Calculated properties

Calculations on SnSb5Te4 (I4/mmm) with r2SCAN+rVV10 yield a net magnetic moment of 0.00 μB/formula unit.

With r2SCAN+rVV10, we obtain for Nb2Se3Cl4 (P1, no. 1) a magnetic moment of 0.00 μB per formula unit.

With PBEsol, we obtain for the Cr-Ni compound CrNi8 (I4/mmm, no. 139) a net magnetic moment of 1.06 μB/formula unit.

Calculations on KSnN (P63mc) with r2SCAN+rVV10 yield a magnetic moment of 0.00 μB/formula unit.

Calculations on ZnBe2S3 (zinc beryllium sulfide) (P-4m2, no. 115) with HSE06 yield a magnetic moment of 0.00 μB/formula unit.

With optB88-vdW, we obtain for the Ni-Rh-Al compound Ni3Rh3Al2 (Pmmm, no. 47) (remark: another spin order may be lower) a net moment of 1.00 μB/formula unit.

Calculations on CrMoCl4F2 (P4/m, no. 83) with PBE+U yield a magnetic moment per formula unit of 0.00 μB.

Calculations on Cs2TlNd3Te6 (cesium thallium neodymium telluride) (C2/m, no. 12) with r2SCAN+rVV10 (remark: 4f moments left out) yield a magnetic moment of 0.00 μB/formula unit.

Calculations on the Fe-Pt-Pd-Ni compound Fe3PtPdNi (Pmm2, no. 25) with r2SCAN (remark: another spin order may be lower) yield a net magnetic moment of 10.92 μB/formula unit.

With r2SCAN+rVV10, we obtain for Ni3P2Se8 (P-3m1, no. 164) a magnetic moment of 0.00 μB per formula unit.

With BLYP, we obtain for Mg2CoCuN2 (magnesium cobalt copper nitride) (Pmmm, no. 47) a magnetic moment of 0.00 μB per formula unit.

With r2SCAN+rVV10, we obtain for Ge2WSe7 (P1) a magnetic moment of 0.00 μB/formula unit.

Calculations on the Ni-Cu compound Ni5Cu2 (Immm, no. 71) with r2SCAN yield a net moment of 3.1 μB/formula unit.

Calculations on Co2As2O7 (P3, no. 143) with r2SCAN+U yield a magnetic moment of 0.00 μB per formula unit.

Calculations on Zr5Sb3Se (P63/mcm, no. 193) with r2SCAN yield a net moment per formula unit of 0.00 μB.

Calculations on half-Heusler NiMnSb (F-43m, no. 216) with PBE yield a magnetic moment of 4.00 μB per formula unit.

Calculations on Co2Al2SiGe (Imma, no. 74) with r2SCAN (remark: another spin order may be lower) yield a net magnetic moment per f.u. of 1.05 Bohr magnetons.

With vdW-DF2, we obtain for NiGaSnSiO6 (R3) (remark: another spin order may be lower) a total spin moment per formula unit of 1.49 μB.

With LDA, we obtain for the Ni-Au-Sn compound Ni9AuSn2 (P4/mmm, no. 123) (remark: doubtful: the smearing may have much effect on the result; another spin order may be lower) a total magnetic moment of 0.66 μB/formula unit.

Calculations on MoMn (Pm-3m) with r2SCAN yield a total spin moment per formula unit of 1.4 μB.

With r2SCAN0, we obtain for K2Mo3O10 (potassium molybdenum oxide) (C2/c, no. 15) a net moment of 0.00 μB/formula unit.

With rev-vdW-DF2, we obtain for CaMnCl4 (calcium manganese chloride) (P2/m, no. 10) (remark: other calculations of this phase find no net moment) a net magnetic moment per f.u. of 5.00 Bohr magnetons.

Calculations on Li2ScCuAl4 (P4/mmm) with PBE yield a total magnetic moment of 0.00 μB per formula unit.

With r2SCAN+rVV10, we obtain for Ca3O2 (calcium oxide) (P-3m1, no. 164) a magnetic moment per formula unit of 0.00 μB.